## LaRh2Ge2 in I4/mmm, dilute Fe solute
DFT-r2SCAN results
remark: it replaces Rh; with a chemical potential of -1.11 eV for the replaced atom
solution energy relative to the elemental solute: 0.31 eV

## Mo2N in I41/amd, dilute Ir solute
DFT-r2SCAN results
remark: it replaces Mo; with a chemical potential of 0.0 eV for the replaced atom
solution energy relative to the elemental solute: 1.42 eV

## Mo2C in Pbcn, dilute Cu solute
DFT-r2SCAN results
remark: it replaces Mo; with a chemical potential of -0.08 eV for the replaced atom
solution energy relative to the elemental solute: 1.55 eV

## SrRh2Ga2 in Fddd, dilute Si solute
DFT-r2SCAN results
remark: it replaces Ga; with a chemical potential of -1.39 eV for the replaced atom
solution energy relative to the elemental solute: -1.98 eV

## TiGeSi in C2/c, dilute As solute
DFT-r2SCAN results
remark: it replaces Si; with a chemical potential of -0.27 eV for the replaced atom
solution energy relative to the elemental solute: -0.45 eV

## NiGe2 in Cmce, dilute Ru solute
DFT-r2SCAN results
remark: it replaces Ni; with a chemical potential of -0.53 eV for the replaced atom
solution energy relative to the elemental solute: -0.87 eV

## Ni20Ga3B6 in Fm-3m, dilute Si solute
DFT-r2SCAN results
remark: it replaces Ga; with a chemical potential of -1.01 eV for the replaced atom
solution energy relative to the elemental solute: -1.20 eV

## Sc5Si3 in P63/mcm, dilute Cu solute
DFT-r2SCAN results
remark: it replaces Si; with a chemical potential of -2.16 eV for the replaced atom
solution energy relative to the elemental solute: -0.11 eV